Computed values

* Ru4H3BC12O12 [Cm]: r2SCAN+rVV10 E_f -0.61 eV per atom
* YAu3 [Pmmn]: r2SCAN+rVV10 E_f -0.75 eV per atom
* FrLiSO₃·2H₂O [Cm]: r²SCAN E_f -1.46 eV per atom
* A7 phosphorus [R3̄m]: r2SCAN+rVV10 E_f 0.05 eV per atom [experiment: P (red): formation enthalpy = -17.6 kJ/mol (298.15 K)]
* In2 N4 Si1 Zn1 [Pm]: RPA@r2SCAN E_f -0.29 eV per atom
* Ca1 Ni2 Si2 [P4/nmm]: r²SCAN E_f -0.63 eV per atom
* B2 Os1 Pu1 [Pnma]: r²SCAN E_f -0.52 eV per atom
* Ir1 Pd1 Sn2 Sr1 [P4/nmm]: r²SCAN E_f -0.64 eV per atom